DFT results

We ran HSE06 hybrid DFT on triclinic Ca$_2$AlCrF$_{10}$ (space group No. 2) (under 6 GPa) and found that its calculated bandgap energy is 5.7 eV. We ran r2SCAN+rVV10 on orthorhombic K$_2$LiTiAs$_2$ (space group No. 72) (T/K = 300) and found that its median speed of heat-carrying phonons along the highest-κ direction is 1.8 km/s and its median heat-carrier lifetime in the most thermally conductive direction is 9.9 ps. We ran r2SCAN+rVV10 on orthorhombic Cs$_2$Ag$_2$ZrTe$_4$ (space group No. 21) (T/K = 300) and found that its lattice thermal conductivity along the a axis is 0.74 W/m-K, its κ$_{lat}$ (b axis) is 0.56 W/m-K and its LTC along the c-axis is 0.73 W/m-K. We ran HSE03 on Ta4Re (space group R-3m) and found that its lowest zone-centre optic mode frequency (negative when imaginary) is 142.2 cm-1. We ran r2SCAN+rVV10 on trigonal HgSbP (space group No. 156) (T/K = 300) and found that its lattice thermal conductivity κ$_L$ is 1.4 W/m-K, its phonon thermal conductivity of the isotopically pure crystal is 1.4 W/m-K, its κ$_L$ at 100 nm grain size is 1.3 W/m-K, its phonon thermal diffusivity is 0.86 mm²/s, its constant-volume heat capacity is 1.67 MJ/(m³ K) and its heat-capacity-weighted anharmonic linewidth-to-frequency ratio in percent is 3.2. We ran r2SCAN+rVV10 on CuHgMnSnSe4 (space group I-4) and found that its ΔE$_{hull}$ is 90 meV atom⁻¹, its cohesive energy (E$_{coh}$) is 3.22 eV per atom, its ρ is 5.99 g/cm^3 and its SOC-corrected formation energy is -0.397 eV per atom. We ran r2SCAN meta-GGA on rhombohedral Bi$_8$S$_3$ (space group No. 166) and found that its ρ is 8.34 g/cm^3, its signed distance to the hull of all other phases (positive above) is 37 meV atom⁻¹, its cohesive energy (E$_{coh}$) is 2.62 eV per atom and its electronic DOS g(E$_F$) is 0.06 per eV per atom. We ran r2SCAN meta-GGA on tetragonal SrPt$_2$GaGe (space group No. 129) and found that its density of states at the Fermi energy is 0.54 per eV per atom. When Mg on Dy's site in RbDyO2 (space group R-3m) (in the growth that favours it most) is calculated with r2SCAN with HSE06 band edges, the defect formation energy with E$_F$ halfway between the VBM and CBM is 0.42 eV. When a W(110)/MoSi$_2$(001) (molybdenum disilicide structure) stack is calculated with r2SCAN+rVV10, the reversible work per unit area to separate the interface into two free surfaces is 5.08 J/m², the adhesion energy W$_{ad}$ (capped at twice the metal's surface energy) is 5.08 J/m², the equilibrium wetting angle θ$_{eq}$ is 73 ° and the equilibrium interface separation d$_{eq}$ is 2.01 Å. When a (100)-oriented surface of orthorhombic magnesium metavanadate (MgV$_2$O$_6$) (space group No. 38) (terminated by half a layer of VO over 2 O, from the bulk band edges) is calculated with r2SCAN meta-GGA, the surface ionization potential (IP) is 8.4 eV. We ran r2SCAN meta-GGA on monoclinic Ba$_2$ZnO$_3$ (space group No. 15) and found that its LTC in the direction of easiest heat flow at 300 K from the phonon Boltzmann equation at the r2SCAN level is 2.17 W/m-K. We ran r2SCAN+rVV10 on a Ta$_3$B$_2$(110)/In$_4$Te$_3$(010) junction (remark: this method failed a lab check: work of separation) and found that its work per unit area to separate the interface into two free surfaces is 2.10 J/m². When KHI2 (space group I4/mcm) (+3% biaxial strain in the (001) plane, other dimensions held) is calculated with PET-OMat-S (machine-learned potential) (remark: without LO-TO splitting), the highest optical phonon frequency at Γ is 733 cm-1. We ran HSE06 hybrid DFT on monoclinic BaHg$_2$F$_8$ (space group No. 5) and found that its calculated smallest valence-to-conduction band separation at the same k-point is 2.32 eV and its calculated band-gap energy (incl. SOC) is 2.20 eV. When a neutral Pd vacancy (site 4 of 4) in TaPd9Ga2 (space group P4/mmm) (48-atom cell, from the pure elements) is calculated with BEEF-vdW (remark: doubtful: it includes the strain energy of another functional's geometry), the formation energy is 1.4 eV.